Within DFT (r2SCAN), ZrPdAuIn [F$\bar{4}$3m, #216] is found to have a shear modulus of 27.9 GPa, a Young's modulus of 78.6 GPa, a Poisson ratio of 0.41, a density of 11.4 g/cm³, a hydrostatic bulk modulus of 146 GPa and a universal anisotropy index of 9.2.
Within r²SCAN+rVV10, Na15Sn4ReO18F2 [P-1] is found to have a shear modulus of 53 GPa and a Young's modulus of 129 GPa.
Within DFT (r2SCAN), ZnInSbTe [Pca2$_{1}$, #29] is found to have a shear modulus of 23 GPa and a Young's modulus of 58 GPa.
ThScSn [I4/mmm] was studied in DFT (r2SCAN), where its shear modulus equals 38 GPa and its Young's modulus equals 99 GPa.
Within DFT (r2SCAN), Sc$_{2}$CoGe$_{6}$ [C2/m, #12] is found to have a shear modulus of 64 GPa and a Young's modulus of 159 GPa.
BaTi$_{2}$As$_{2}$O [P4/mmm, #123] was studied in DFT (r2SCAN), where its shear modulus equals 41 GPa and its Young's modulus equals 105 GPa.
Within DFT (r2SCAN), Y3Co2In [P4/mmm] is found to have a shear modulus of 44.6 GPa, a Young's modulus of 110 GPa, a Poisson ratio of 0.24, a density of 6.28 g/cm³, a hydrostatic bulk modulus of 69.3 GPa and a universal anisotropy index of 0.13.
Experimentally, Cu2HgSiSe4 (wurtz-stannite, Pmn21) has a density of 6.248 g/cm³ (300 K, X-ray). Within DFT (r2SCAN), Cu$_{2}$HgSiSe$_{4}$ [I$\bar{4}$2m, #121] is found to have a shear modulus of 25.7 GPa, a Young's modulus of 68.3 GPa, a Poisson ratio of 0.33, a density of 6.19 g/cm³, a hydrostatic bulk modulus of 66.6 GPa and a universal anisotropy index of 0.89.
Within DFT (r2SCAN), Mn4SbTe4 [I-4] is found to have a shear modulus of 5 GPa and a Young's modulus of 13 GPa.
Fe$_{4}$CuZn$_{5}$ [P4/mmm, #123] was studied in DFT (r2SCAN), where its shear modulus equals 52.8 GPa, its Young's modulus equals 140 GPa, its Poisson ratio equals 0.33, its density equals 8.15 g/cm³, its hydrostatic bulk modulus equals 135 GPa and its universal anisotropy index equals 4.8.
SrMg$_{2}$GeSi [I4mm, #107] was studied in DFT (r2SCAN), where its shear modulus equals 40.8 GPa, its Young's modulus equals 97.6 GPa, its Poisson ratio equals 0.20, its density equals 3.43 g/cm³, its hydrostatic bulk modulus equals 53.5 GPa and its universal anisotropy index equals 0.12.
Within DFT (r2SCAN), KCuNpS$_{3}$ [Cmcm, #63] is found to have a shear modulus of 20.5 GPa, a Young's modulus of 51.9 GPa, a Poisson ratio of 0.26, a density of 5.07 g/cm³, a hydrostatic bulk modulus of 32.2 GPa and a universal anisotropy index of 4.1.
Lu$_{2}$RhTl [P4/mmm, #123] was studied in r²SCAN+rVV10, where its shear modulus equals 30 GPa and its Young's modulus equals 80 GPa.
Within DFT (r2SCAN), Ti3MoAl2 [P-3m1] is found to have a shear modulus of 75.7 GPa and a Young's modulus of 194 GPa.
Ta$_{4}$CoZn [P4/mcc, #124] was studied in DFT (r2SCAN), where its shear modulus equals 99.7 GPa, its Young's modulus equals 258 GPa, its Poisson ratio equals 0.29, its density equals 14.7 g/cm³, its hydrostatic bulk modulus equals 208 GPa and its universal anisotropy index equals 0.11.
BaMg$_{2}$Zr$_{2}$O$_{7}$ [I4/mmm, #139] was studied in DFT (r2SCAN), where its shear modulus equals 94.3 GPa, its Young's modulus equals 236 GPa, its Poisson ratio equals 0.25, its density equals 5.17 g/cm³, its hydrostatic bulk modulus equals 155 GPa and its universal anisotropy index equals 0.12.